Q: What does r2SCAN + SOC give for holes in BaGeB2Se6 (P1)?
A: The thermopower S with 1e+18 carriers/cm³ at 900 K is 754 μV K⁻¹, the thermopower S with 1e+19 carriers/cm³ at 900 K is 556 μV K⁻¹, the thermopower S with 1e+20 carriers/cm³ at 900 K is 359 μV K⁻¹ and the thermopower S with 1e+21 carriers/cm³ at 900 K is 166 μV K⁻¹.

Q: What does r²SCAN give for Bi3Sc2Al3O12 (Ia-3d, cubic)?
A: The E_form is -2.67 eV per atom.

Task: estimate the r²SCAN result for La4NdO3 (P63/mmc).
Answer: density 6.86 g/cc, energy relative to competing phases 71 meV per atom and density of states at the Fermi level 0.53 per eV per atom

Q: What does M05 give for MgZn4S4Te (Imm2, orthorhombic)?
A: The calculated bandgap energy is 2.82 eV.

Task: estimate the r2SCAN+rVV10 result for P21/m V2O5(001) on C2/c LuNbO4(22-1).
Answer: ideal work of separation (W_sep) 0.44 J/m^2, shortest interatomic distance across the interface 2.37 Å and interface dipole Δ -0.23 eV

Task: estimate the r²SCAN result for Cr4SnS8 (F-43m, cubic) (remark: without LO-TO splitting).
Answer: top zone-centre optical mode 380 cm^-1

Task: estimate the r²SCAN result for Sc3AuGe3 (C2/m, monoclinic).
Answer: DOS at the Fermi level (SOC included) 0.45 per eV per atom

Task: estimate the r2SCAN+rVV10 result for C28H28N4O2S2 (P-1, triclinic).
Answer: electron DOS mass mde 14 m_0, electron effective density of states (Nc) at room temperature 1.3e+21 cm^-3, spacing of the two lowest CBs 1.09 eV, effective mass of a hole (m*h) 13 m_0, effective hole mass for density of states calculations 8.6 m_0 and effective density of states at the valence band edge at room temperature 6.3e+20 cm^-3

Task: estimate the r²SCAN result for CaCu2F8 (I422, tetragonal).
Answer: energy above the ground-state hull 75 meV per atom, cohesive energy (E_coh) 3.83 eV per atom and density 3.65 g/cc

Task: estimate the r2SCAN+rVV10 with HSE06 band edges result for the P6_3/mmc Ti2GaN(10-11)/Cm B4C(010) contact (remark: this method failed a lab check: a barrier's change between two metals on one substrate).
Answer: barrier height ΦBn 2.11 eV and barrier height ΦBp 1.67 eV

Task: estimate the r2SCAN+rVV10 with HSE06 band edges result for a lithium-for-zinc substitution in AgZnInSe3 (Cm, monoclinic) (in the growth limit that most favours this defect) (remark: further charges may be stable).
Answer: energy of formation for net charge -1 with the electron chemical potential at the VBM 0.67 eV

Task: estimate the r2SCAN+U result for BaMn3Ti18O38 (P-1, triclinic).
Answer: magnetic moment 0.18 μ_B/atom

Q: What does r2SCAN + SOC give for MnTeSe4 (C2/m, monoclinic)?
A: The magnetocrystalline anisotropy constant is 0.56 MJ/m³, the MCA energy is 0.52 meV per magnetic atom, the anisotropy field Ba is 5.9 T, the κ (magnetic hardness) is 3.51, the upper limit of the energy product is 11 kJ/m³ and the net spin magnetization is 0.24 T.

Task: estimate the vdW-DF2 result for Cs2TiCl4Br2 (C2/m, monoclinic).
Answer: calculated direct band gap 1.684 eV

Q: What does r2SCAN+rVV10 give for Y8CuTe4Se3 (R-3m, rhombohedral)?
A: The reflectivity (450 nm) is 23 %, the reflectivity (550 nm) is 22 %, the reflectivity (633 nm) is 33 % and the reflectivity (650 nm) is 36 %.

Q: What does HSE06 give for AgZn4 (C2/m, monoclinic) (remark: without LO-TO splitting)?
A: The top zone-centre optical mode is 170 cm^-1.

Q: What does r2SCAN+rVV10 give for Hg3Tl4S2 (C2/m, monoclinic)?
A: The hyperbolic window width is 0.00 eV and the absorptive part ε2 of the interband dielectric function averaged from 800 to 2500 nm is 6.3.

Q: What does PBEsol give for Sc3InN4 (C2/m, monoclinic)?
A: The volume per atom is 11.5 Å^3/atom.

Task: estimate the r²SCAN result for SrPd2GaSb (P4/nmm).
Answer: occupation n_5s per Sb atom 1.6, centroid of the occupied Sb 5s PDOS (EF = 0) -9.74 eV, occupation n_5p per Sb atom 3.8 and centroid of the occupied Sb 5p PDOS (EF = 0) -3.14 eV

Task: estimate the r²SCAN result for palladium monotelluride (Fm-3m, cubic).
Answer: DOS at the Fermi level (SOC included) 0.59 per eV per atom

Task: estimate the SevenNet-l3i5 (machine-learned potential) result for Au5ZnAl2 (Cmmm) (remark: doubtful: it relaxed to a cell whose proportions differ from the given one's by over 8%).
Answer: minimum optical phonon frequency ω_min at the Γ point (imaginary modes negative) -35.12 cm^-1

Task: estimate the PBE+D3 result for platinum diselenide (P-3m1, trigonal) (remark: the same as without the splitting, since it is a metal in PBE+D3).
Answer: top Γ-point phonon frequency ν_max with the long-range dipole-dipole (LO-TO) correction 217 cm^-1

Task: estimate the r2SCAN with HSE06 band edges result for the zirconium self-interstitial in Zr2N2Se (P6_3/mmc, hexagonal) (remark: further charges may be stable).
Answer: ZPL energy for electron capture by the +4 charge state 0.71 eV, relaxation energy for electron capture in charge state +4 0.29 eV, average phonon energy ⟨ħω⟩ for electron trapping at a defect of charge +4 50 meV, Huang–Rhys factor (lower bound) for electron capture in the +4 charge state 5.9, classical electron capture barrier for charge state +4 0.15 eV and Eem (radiative e⁻ capture, initial charge +4) 0.42 eV

Task: estimate the r2SCAN with HSE06 band edges result for antisite indium on the copper sublattice in Cu2InAlSe4 (I-42m, tetragonal) (in the growth limit that most favours this defect) (remark: further charges may be stable).
Answer: E_form (EF at midgap) 0.79 eV